Simulation summary

Task: estimate the r2SCAN meta-GGA result for Zr₃Ni₂Rh₂As₄ (Pm).
Answer: formation energy relative to the convex hull 76 meV/atom, cohesive energy of the solid 5.34 eV/atom, total density of states (TDOS) at E_F 0.73 per eV per atom, unrenormalized Sommerfeld coefficient γ_0 18.9 mJ/(mol K²) and ρ 8.04 g/cm³

Task: estimate the r2SCAN meta-GGA result for Zr₆CO₂ (P3̄1m).
Answer: formation energy relative to the convex hull 71 meV/atom, cohesive energy of the solid 6.79 eV/atom, total density of states (TDOS) at E_F 0.82 per eV per atom, unrenormalized Sommerfeld coefficient γ_0 17.46 mJ/(mol K²) and ρ 6.71 g/cm³

Q: What does r2SCAN meta-GGA give for BiAlS₂ (P2/c)?
A: The formation energy relative to the convex hull is 30 meV/atom, the cohesive energy of the solid is 3.82 eV/atom, the total density of states (TDOS) at E_F is 0.11 per eV per atom, the unrenormalized Sommerfeld coefficient γ_0 is 1.00 mJ/(mol K²), the ρ is 5.65 g/cm³ and the spin-orbit-corrected formation energy per atom is -0.849 eV/atom.

Q: What does r2SCAN meta-GGA give for Co₅PtS₈ (F4̄3m)?
A: The formation energy relative to the convex hull is 51 meV/atom, the cohesive energy of the solid is 4.27 eV/atom, the total density of states (TDOS) at E_F is 0.36 per eV per atom, the unrenormalized Sommerfeld coefficient γ_0 is 11.8 mJ/(mol K²), the ρ is 5.84 g/cm³ and the spin-orbit-corrected formation energy per atom is -0.482 eV/atom.

Q: What does r2SCAN meta-GGA give for MgAg₁₂In₆ (R3̄)?
A: The formation energy relative to the convex hull is 51 meV/atom, the cohesive energy of the solid is 2.69 eV/atom, the total density of states (TDOS) at E_F is 0.32 per eV per atom, the unrenormalized Sommerfeld coefficient γ_0 is 14.4 mJ/(mol K²) and the ρ is 8.77 g/cm³.

Task: estimate the r2SCAN meta-GGA result for Y5PdZn4 (P4/mmm).
Answer: formation energy relative to the convex hull 2 meV/atom, cohesive energy of the solid 3.55 eV/atom, total density of states (TDOS) at E_F 0.77 per eV per atom, unrenormalized Sommerfeld coefficient γ_0 18.2 mJ/(mol K²) and ρ 6.03 g/cm³

Task: estimate the r2SCAN meta-GGA result for Zr6Co5Ir (Cmmm).
Answer: formation energy relative to the convex hull 0.0 meV/atom, cohesive energy of the solid 5.85 eV/atom, total density of states (TDOS) at E_F 0.55 per eV per atom, unrenormalized Sommerfeld coefficient γ_0 15.5 mJ/(mol K²), ρ 8.52 g/cm³ and spin-orbit-corrected formation energy per atom -0.440 eV/atom

Task: estimate the r2SCAN meta-GGA result for BaSr₄Mg (P4/mmm).
Answer: formation energy relative to the convex hull 21 meV/atom, cohesive energy of the solid 1.83 eV/atom, total density of states (TDOS) at E_F 0.74 per eV per atom, unrenormalized Sommerfeld coefficient γ_0 10.44 mJ/(mol K²) and ρ 2.73 g/cm³

Q: What does r2SCAN meta-GGA give for MgPd₅Zn₂ (I4/mmm)?
A: The formation energy relative to the convex hull is 0.0 meV/atom, the cohesive energy of the solid is 3.72 eV/atom, the total density of states (TDOS) at E_F is 0.17 per eV per atom, the unrenormalized Sommerfeld coefficient γ_0 is 3.20 mJ/(mol K²) and the ρ is 9.78 g/cm³.

Task: estimate the r2SCAN meta-GGA result for TiAgGa₂ (P4/mmm).
Answer: formation energy relative to the convex hull 83 meV/atom, cohesive energy of the solid 3.59 eV/atom, total density of states (TDOS) at E_F 0.41 per eV per atom, unrenormalized Sommerfeld coefficient γ_0 3.84 mJ/(mol K²) and ρ 7.71 g/cm³

Task: estimate the r2SCAN meta-GGA result for Gd₃AsSe₂ (Immm).
Answer: formation energy relative to the convex hull 0.0 meV/atom, cohesive energy of the solid 5.32 eV/atom, total density of states (TDOS) at E_F 0.45 per eV per atom, unrenormalized Sommerfeld coefficient γ_0 6.36 mJ/(mol K²) and ρ 7.81 g/cm³

Q: What does r2SCAN meta-GGA give for Ti₂FeRh (P4/mmm)?
A: The formation energy relative to the convex hull is 37 meV/atom, the cohesive energy of the solid is 5.39 eV/atom, the total density of states (TDOS) at E_F is 0.65 per eV per atom, the unrenormalized Sommerfeld coefficient γ_0 is 6.16 mJ/(mol K²) and the ρ is 7.47 g/cm³.

Q: What does r2SCAN meta-GGA give for Y2Sn3 (P-1)?
A: The formation energy relative to the convex hull is 34 meV/atom, the cohesive energy of the solid is 4.30 eV/atom, the total density of states (TDOS) at E_F is 0.47 per eV per atom, the unrenormalized Sommerfeld coefficient γ_0 is 5.55 mJ/(mol K²), the ρ is 6.68 g/cm³ and the spin-orbit-corrected formation energy per atom is -0.692 eV/atom.

Q: What does r2SCAN meta-GGA give for Nb₁₂MoIn₃ (Pmmm)?
A: The formation energy relative to the convex hull is 14 meV/atom, the cohesive energy of the solid is 5.69 eV/atom, the total density of states (TDOS) at E_F is 0.97 per eV per atom, the unrenormalized Sommerfeld coefficient γ_0 is 36.5 mJ/(mol K²) and the ρ is 8.77 g/cm³.

Q: What does r2SCAN meta-GGA give for Cu₂Ga₂Al (Pmmn)?
A: The formation energy relative to the convex hull is 35 meV/atom, the cohesive energy of the solid is 3.53 eV/atom, the total density of states (TDOS) at E_F is 0.20 per eV per atom, the unrenormalized Sommerfeld coefficient γ_0 is 2.40 mJ/(mol K²) and the ρ is 6.66 g/cm³.

Q: What does r2SCAN meta-GGA give for V₄MnRu (P4/mmm)?
A: The formation energy relative to the convex hull is 27 meV/atom, the cohesive energy of the solid is 4.98 eV/atom, the total density of states (TDOS) at E_F is 0.45 per eV per atom, the unrenormalized Sommerfeld coefficient γ_0 is 6.36 mJ/(mol K²) and the ρ is 7.61 g/cm³.

Task: estimate the r2SCAN meta-GGA result for YAg₈Zn₄ (I4/mmm).
Answer: formation energy relative to the convex hull 3 meV/atom, cohesive energy of the solid 2.68 eV/atom, total density of states (TDOS) at E_F 0.35 per eV per atom, unrenormalized Sommerfeld coefficient γ_0 10.7 mJ/(mol K²) and ρ 9.01 g/cm³

Q: What does r2SCAN meta-GGA give for SrZn₃Sn₃ (R3̄m)?
A: The formation energy relative to the convex hull is 113 meV/atom, the cohesive energy of the solid is 2.47 eV/atom, the total density of states (TDOS) at E_F is 0.35 per eV per atom, the unrenormalized Sommerfeld coefficient γ_0 is 5.81 mJ/(mol K²), the ρ is 6.28 g/cm³ and the spin-orbit-corrected formation energy per atom is -0.186 eV/atom.

Task: estimate the r2SCAN+rVV10 result for YAgCuTe₃ (P2₁/m).
Answer: formation energy relative to the convex hull 101 meV/atom, cohesive energy of the solid 3.84 eV/atom, total density of states (TDOS) at E_F 0.47 per eV per atom, unrenormalized Sommerfeld coefficient γ_0 6.60 mJ/(mol K²), ρ 6.79 g/cm³ and spin-orbit-corrected formation energy per atom -0.644 eV/atom

Q: What does r2SCAN meta-GGA give for Pt₂AgIn₄ (R3̄m)?
A: The formation energy relative to the convex hull is 91 meV/atom, the cohesive energy of the solid is 3.83 eV/atom, the total density of states (TDOS) at E_F is 0.38 per eV per atom, the unrenormalized Sommerfeld coefficient γ_0 is 6.30 mJ/(mol K²), the ρ is 10.29 g/cm³ and the spin-orbit-corrected formation energy per atom is -0.412 eV/atom.

Task: estimate the r2SCAN meta-GGA result for Ta₂Cr₃Ge (R3̄m).
Answer: formation energy relative to the convex hull 64 meV/atom, cohesive energy of the solid 5.17 eV/atom, total density of states (TDOS) at E_F 0.30 per eV per atom, unrenormalized Sommerfeld coefficient γ_0 4.20 mJ/(mol K²), ρ 11.75 g/cm³ and spin-orbit-corrected formation energy per atom -0.134 eV/atom

Q: What does r2SCAN meta-GGA give for Ti₃Pd₂Pt (P4/mmm)?
A: The formation energy relative to the convex hull is 37 meV/atom, the cohesive energy of the solid is 5.35 eV/atom, the total density of states (TDOS) at E_F is 0.73 per eV per atom, the unrenormalized Sommerfeld coefficient γ_0 is 10.38 mJ/(mol K²), the ρ is 9.90 g/cm³ and the spin-orbit-corrected formation energy per atom is -0.691 eV/atom.

Task: estimate the r2SCAN meta-GGA result for LaAg2F6 (C2/m).
Answer: formation energy relative to the convex hull 88 meV/atom, cohesive energy of the solid 4.28 eV/atom, total density of states (TDOS) at E_F 0.24 per eV per atom, unrenormalized Sommerfeld coefficient γ_0 5.13 mJ/(mol K²) and ρ 5.83 g/cm³

Q: What does r2SCAN meta-GGA give for AgAl (P6̄m2)?
A: The formation energy relative to the convex hull is 22 meV/atom, the cohesive energy of the solid is 3.25 eV/atom, the total density of states (TDOS) at E_F is 0.22 per eV per atom, the unrenormalized Sommerfeld coefficient γ_0 is 1.02 mJ/(mol K²) and the ρ is 6.82 g/cm³.